Computed values

compound & symmetry & method & energy offset ΔE to the next same-spin valence band [eV] \\
\hline
monoclinic SrAg2TeO6 & P2_1/c & r2SCAN meta-GGA & 0.00 \\
monoclinic Ba2AgPuO6 & C2/m & r2SCAN meta-GGA & 0.04 \\
trigonal MnZrBr6 & P-31c & r2SCAN+U+rVV10 & 0.00 \\
trigonal MgZnPdF6 & P-31c & r2SCAN meta-GGA & 0.00 \\
monoclinic ZnMn2O4 & Cm & r2SCAN+U & 0.18 \\